Simulation summary

compound  space group  functional  result
Hf4WIn3  P4/mmm  PBEsol  cell volume V (Z = 1) 163.2 Å³
AlY3N4  R-3m, rhombohedral  PET-OMat-S+D3(BJ) (machine-learned potential)  unit cell volume (hexagonal axes, Z = 3) 307.7 Å³; volume per atom 12.82 Å³
PtAs2  Pa-3  revTPSS  unit cell volume (Z = 4) 214.7 Å³
V4Si  Pmn21, orthorhombic  r²SCAN  conventional cell volume 390.3 Å³; number of atoms in the cell 30; volume per atom 13.01 Å³
Sn6Fe6Y  P6/mmm, hexagonal  r²SCAN  volume of the unit cell 227.9 Å³; number of formula units Z 1
MoTiN2  Amm2, orthorhombic  r²SCAN  volume of the unit cell (16 atoms) 156.5 Å³
BiInCs2IBr5  P1, triclinic  PBEsol  volume of the conventional unit cell 406.3 Å³; number of atoms in the cell 10
AlYO3  R-3c, rhombohedral  CHGNet 0.3.0 (machine-learned potential)  volume of the unit cell (hexagonal axes, Z = 6) 311.8 Å³; volume per atom 10.39 Å³
In2Cu2B  Immm, orthorhombic  PET-MAD-S 1.6 (machine-learned potential)  unit-cell volume (Z = 2) 152.3 Å³; volume per atom 15.23 Å³
Cu4Cl3Br  P4/mmm, tetragonal  SevenNet-0 (machine-learned potential)  cell volume 136.6 Å³; number of atoms in the cell 8
CuMoHf6  Pmmm, orthorhombic  r²SCAN  cell volume V 158.8 Å³; number of formula units Z 1
Rh3Ni3Fe2  Pmmm, orthorhombic  r²SCAN  cell volume V 98.72 Å³; number of atoms in the cell 8; volume per atom 12.34 Å³
Hf3Si2  P4/mbm, tetragonal  HSE06  unit-cell volume (Z = 2) 180.7 Å³; volume per atom 18.07 Å³
Rh4HfMg3  P4/mmm, tetragonal  r²SCAN  unit-cell volume (Z = 1) 122.2 Å³
CrCa2SbO6  C2/m, monoclinic  PET-OMat-S (machine-learned potential)  unit cell volume 240.7 Å³; number of formula units Z 2
Ga2Nb2Ti4C5  P-3m1, trigonal  r²SCAN  unit cell volume 160.0 Å³; number of formula units Z 1
ZnNaCsS2  C2/c, monoclinic  r²SCAN  conventional cell volume 524.8 Å³; number of atoms in the cell 20
ZrIn2F6  C2/m, monoclinic  PBEsol  cell volume 343.5 Å³; number of atoms in the cell 18
Ta2Li2SeS3  P3m1, trigonal  r²SCAN  conventional cell volume 130.7 Å³; number of formula units Z 1
Cu3BaO4  Cmmm, orthorhombic  PET-OMat-S (machine-learned potential)  cell volume (Z = 2) 248.6 Å³; volume per atom 15.53 Å³
AgAlSiS4  Pc  PBE  volume of the conventional unit cell 315.0 Å³; number of atoms in the cell 14
UK2Cl8  C2/m, monoclinic  r²SCAN+rVV10  unit cell volume (Z = 2) 653.8 Å³
thortveitite-type Sc2Si2O7  -  r²SCAN  unit cell volume (22 atoms) 254.5 Å³
V8C7  P4332, cubic  r²SCAN  cell volume (Z = 4) 571.8 Å³
Al4SiS4  Cc, monoclinic  PBEsol  cell volume (36 atoms) 720.8 Å³
Pd4Au3In4  Immm  r²SCAN  cell volume (22 atoms) 403.0 Å³
Sn3Au2Sb  R-3, rhombohedral  r²SCAN  volume of the conventional unit cell (hexagonal axes, 36 atoms) 905.0 Å³
TiPbH4  R-3m, rhombohedral  HSE06  cell volume V (hexagonal axes, Z = 3) 197.4 Å³; volume per atom 10.97 Å³
Ru4Ti3Ge  Im-3m, cubic  r²SCAN  volume of the unit cell 225.1 Å³; number of atoms in the cell 16
B1 PbTe  -  r²SCAN  cell volume V (Z = 4) 279.1 Å³; volume per atom 34.89 Å³
GaIrOsZr  F-43m, cubic  r²SCAN  unit-cell volume (Z = 4) 251.0 Å³
huntite-type TbGa3B4O12  -  r²SCAN  unit cell volume (hexagonal axes) 576.0 Å³; number of formula units Z 3